First-principles data

* BeSiAsP [I212121], at 300 K: r²SCAN frequency below which phonons contribute 50% of κL in 100 nm grains 121 1/cm, frequency below which phonons contribute 90% of κL in 100 nm grains 205 1/cm
* Pb2Si3C3 [Pm, monoclinic]: GGA-PBEsol wavenumber of the lowest-lying optical phonon at the Brillouin zone centre (negative if imaginary) 21.60 1/cm
* Am2TiVO6 [C2/m]: r2SCAN+U V/N 11.9 Å^3/atom
* Mg2AlTaN4 (magnesium aluminum tantalum nitride) [Pmn21, orthorhombic]: HSE calculated band gap 4.67 eV
* InCdPSe [R3m, rhombohedral], Li_Cd center, at the allowed chemical potentials that minimize its formation energy: r2SCAN+rVV10 with HSE06 band edges charge-state +1 formation energy (EF at the VB maximum) 2.16 eV, charge-state 0 formation energy (EF at the VB maximum) 1.41 eV, charge-state -1 formation energy (EF at the VB maximum) 1.46 eV
* La2OS2 [P4/nmm, tetragonal]: rVV10 V/N 24.6 Å^3/atom
* K3As2Br6Cl3 [P-3m1, trigonal]: r2SCAN+rVV10 shifted to the HSE06 gap calculated absorption onset relative to the band gap 0.07 eV, E_onset (direct absorption, α = 10/μm) 3.02 eV, absorption coefficient at 589 nm from direct transitions 0.00 per μm, limiting efficiency of a 0.5-micrometre-thick solar cell based on the direct absorption spectrum 8.8 %
* RbCu2ZrCl8 (rubidium copper zirconium chloride) [P-1, triclinic]: r2SCAN+rVV10 E_above_hull 40 meV/atom, cohesive energy 3.73 eV per atom, crystallographic density Dx 3.08 g/cm³
* Ni2Hf4SbP [Pm, monoclinic]: r²SCAN orbital-resolved DOS at EF for Hf 5d (eV⁻¹ per Hf atom) 0.78, orbital-resolved DOS at EF for Ni 3d (eV⁻¹ per Ni atom) 0.55, orbital-resolved DOS at EF for Sb 5s (eV⁻¹ per Sb atom) 0.011, orbital-resolved DOS at EF for Sb 5p (eV⁻¹ per Sb atom) 0.14, orbital-resolved DOS at EF for P 3p (eV⁻¹ per P atom) 0.082
* Hg2PbS2I2 [P4/mbm, tetragonal]: r2SCAN+rVV10 shifted to the HSE06 gap calculated absorption onset relative to the band gap 0.48 eV, E_onset (direct absorption, α = 10/μm) 3.08 eV, absorption coefficient at 589 nm from direct transitions 0.00 per μm, limiting efficiency of a 0.5-micrometre-thick solar cell based on the direct absorption spectrum 7.7 %
* SnCdS2 (tin cadmium sulfide) [P4/mmm, tetragonal]: r2SCAN+rVV10 formation enthalpy -0.60 eV per atom
* ScFe2Pt9 [P4/mmm], Co substituting for Pt (site 4 of 4), 11.1% Co: r2SCAN+rVV10 (remark: not the ground state) density of states within about 0.4 eV of the Fermi energy 0.542 states/eV per atom, spin polarization near the Fermi level -9.21 %, total spin moment per cell 11.34 μ_B, highest spin moment of any atom 3.612 μ_B
* Cu2AlGaO4 (copper aluminum gallium oxide) [P2/m, monoclinic], m/n superlattice, m = 1, n = 1: HSE formation enthalpy -1.80 eV per atom
* Ca4La2AlInO2 [I4/mmm]: HISS density of states within about 0.2 eV of the Fermi energy 0.116 states/eV per atom
* ZnWN2 (zinc tungsten nitride) [P63/mmc, hexagonal], C_N center: r2SCAN with HSE06 band edges (0/1−) level relative to the valence band maximum 0.01 eV, (0/1−) level's depth below the conduction band minimum 0.95 eV
* CeB2O4Cl [P-1, triclinic]: r2SCAN+U bulk/shear modulus ratio 2.19, longitudinal acoustic velocity 5.61 km/s, shear-wave speed cs 2.99 km/s, mean acoustic wave velocity 3.34 km/s, Debye temperature 419 K, κ_min 1.1 W/(m K)
* intermetallic VRh [Cmmm, orthorhombic]: r²SCAN maximum integrated spin magnetization within an atomic sphere 0.81 μ_B
* Sc2Pt9Au [P4/mmm]: r²SCAN reflectance at a wavelength of 450 nm 63 %, reflectance at a wavelength of 550 nm 63 %, reflectance at a wavelength of 633 nm 58 %, reflectance at a wavelength of 650 nm 56 %
* InBa3Se4Br [I4/mcm, tetragonal], N_Se center: r2SCAN+rVV10 with HSE06 band edges no. of unpaired e⁻ (charge +3) 0.00, no. of unpaired e⁻ (charge +2) 1, no. of unpaired e⁻ (charge +1) 0.00, no. of unpaired e⁻ (charge 0) 1, no. of unpaired e⁻ (charge -1) 0.00
* intermetallic Sr2NiAl [R3m, rhombohedral]: GGA-PBEsol density of states within about 0.2 eV of the Fermi energy 0.832 states/eV per atom, ⟨vF⟩ 3.821 10⁵ m/s, G_VRH 5.63 GPa, VRH-averaged elastic modulus E 15.65 GPa, second-order elastic constant C11 41.94 GPa, second-order elastic constant C12 32.81 GPa
* AgPtH2Cl8 [C2/m]: r2SCAN+rVV10 E_above_hull 10 meV/atom, cohesive energy 2.67 eV per atom, crystallographic density Dx 3.71 g/cm³, ΔHf (incl. SOC) -0.633 eV per atom
* ZrTiS2 (zirconium titanium sulfide) [Pmma, orthorhombic], m/n superlattice, m = 1, n = 1: r²SCAN density of states within about 0.4 eV of the Fermi energy 0.507 states/eV per atom
* Sr2Zn(SeO3)3 [P-1]: r2SCAN shifted to the HSE06 gap E_onset (direct absorption, α = 1/μm) 5.51 eV, calculated absorption onset relative to the band gap 0.07 eV, E_onset (direct absorption, α = 10/μm) 5.96 eV, absorption coefficient at 589 nm from direct transitions 0.00 per μm, limiting efficiency of a 0.5-micrometre-thick solar cell based on the direct absorption spectrum 0.0 %
* α-Fe2O3 [R-3c, rhombohedral], (01-12)-oriented surface, slab: large: the study of adsorption in HSE06 (starting from r2SCAN's structures) adsorption energy E_ads of OH calculated with the HSE06 hybrid functional 1.81 eV